Calculated properties

[r²SCAN] monoclinic Y4In [C2/m]: magnetic moment at the In site = -0.06 μB